Computed values

CaPbSeO6 [P312, no. 149] was studied in DFT (r2SCAN), where its volumetric mass density equals 5.875 g/cc, its mean nearest-neighbour distance equals 1.921 Å, its unit-cell parameter a equals 5.272 Å, its c-axis lattice parameter equals 4.959 Å and its ⟨d⟩ from the Pb site to its 6 NNs equals 2.163 Å. Interstitial F in InAsSe3 [Cmc21] was studied in the study of a defect (r2SCAN+rVV10, against HSE06's band edges), where its defect formation energy (DFE) with E_F at the center of the band gap, under defect-favoring growth conditions equals 1.57 eV and its interstitial formation energy at mid-gap (elemental reference) equals -1.64 eV. Within DFT (r2SCAN), Zr3Ru3SiP2 [P-62m, no. 189] is found to have a Zr 4d PDOS at E_F (states/eV/Zr atom) of 0.62, a Ru 4d PDOS at E_F (states/eV/Ru atom) of 0.54, a Si 3p PDOS at E_F (states/eV/Si atom) of 0.25 and a P 3p PDOS at E_F (states/eV/P atom) of 0.088. Co4Ni [P21/m] was studied in PBEsol+DMFT at 600 K with a fixed double counting, where its magnetic-ion contribution to the states at the poorer edge of the DMFT gap (0 if there is no gap or a wide band sets it) equals 0.00 %. Within DFT (r2SCAN), Y3O4Cl [Cmcm, no. 63] (for T = 600 K) is found to have a frequency below which phonons contribute 50% of κ_L of 109 1/cm and a frequency below which phonons contribute 90% of κ_L of 410 1/cm. The (001) surface plane of Cs2TiO3 (cesium titanium oxide) [Cmce, no. 64] was studied in DFT (r2SCAN), where its surface formation energy equals 0.25 J/m². Within hybrid DFT (HSE06), AcSI [R-3m, no. 166] is found to have a calculated single-layer band gap of 4.13 eV. Ca3Hf2Ge (calcium hafnium germanide) [P2_1/m, no. 11] was studied in DFT (r2SCAN), where its volumetric mass density equals 5.04 g/cc, its energy relative to competing phases equals 74 meV/atom, its crystal binding energy relative to isolated atoms equals 4.10 eV per atom and its N(E_F) equals 0.45 per eV per atom. SrAl2C2 [P-3m1] (at 600 K) was studied in DFT (r2SCAN), where its frequency below which phonons contribute 50% of κ_L equals 97 1/cm and its frequency below which phonons contribute 90% of κ_L equals 340 1/cm. GaF3 [R-3c] (on the r2SCAN structure) was studied in DD-r2SCANH with spin-orbit coupling, where its calculated VBM–CBM gap equals 11.51 eV. As measured, it has a band gap of 9.6 eV (rhombohedral). Within DFT (r2SCAN), MgAg2Al [P4/mmm] is found to have a C_abs/V of a small sphere in water (400–700 nm) of 9.4 μm²/μm³ and a C_abs/V of a small sphere in water (700–1350 nm) of 5.0 μm²/μm³. Yb2CdSb2 (ytterbium cadmium antimonide) [Cmc2_1, no. 36] was studied in r2SCAN with spin–orbit coupling (remark: The undoped crystal's own electrons and holes change the coefficient by 10 μV/K or more up to 10²¹ per cm³ at 300 K, up to 10²¹ at 600 K and up to 10²¹ at 900 K, and the second set's often at heavier doping and lower temperature too. Those values, of which some even have their sign reversed, hang on the overlap, and on giving electrons and holes the same relaxation time. r2SCAN can close a real gap. HSE06 gives these bands no gap; The holes are so heavy that they may hop rather than move in bands, which the calculation assumes), where its relaxation-time-normalized electrical conductivity of the undoped crystal parallel to the c axis at room temperature equals 9.4 ×10¹⁸ per Ω m s, its relaxation-time-normalized electrical conductivity of the undoped crystal parallel to the c axis at 600 K equals 21 ×10¹⁸ per Ω m s and its relaxation-time-normalized electrical conductivity of the undoped crystal parallel to the c axis at 900 K equals 37 ×10¹⁸ per Ω m s.